Simulation summary

| Crystal | Symmetry | Method | Result | expt. |
|---|---|---|---|---|
| HfZrN | Cmmm | DFT (r2SCAN) | average volume per atom 15.8 Å3/atom | - |
| LiGa$_{2}$Al$_{2}$ | I4/mmm | r2SCAN, for the best-conducting or the mean polarisation | lowest plasmon resonance energy (max-conductivity or avg. polarization) 14.44 eV | - |
| CuZnAsSe$_{4}$ | I-4 | hybrid DFT (HSE06) | theoretical direct gap E$_{g}$^dir 1.27 eV | - |
| Ba$_{2}$LaSc$_{3}$O$_{8}$ | P4/mmm | DFT (PBE) | formation energy from the elements -3.30 eV per atom | - |
| PtCuAl$_{3}$ | P3m1 | DFT (PBEsol) | electron-phonon resistivity at 300 K 8.6 μΩ·cm | - |
| SrIr$_{2}$In$_{2}$ | I4/mmm | DFT (r2SCAN) | mass density 10.37 g/cm3; energy relative to competing phases -7 meV atom⁻¹; E$_{coh}$ per atom 4.59 eV per atom; density of states at the Fermi level 0.39 per eV per atom | - |
| ScAl$_{2}$B$_{6}$ | P6/mmm | DFT (PBEsol) | theoretical E$_{gap}$ 0.00 eV | - |
| wurtzite BeTe | P63mc | DFT (r2SCAN) | theoretical lowest direct bandgap 3.203 eV | BeTe (F-43m): smallest direct gap = 4.1 eV (298 K) |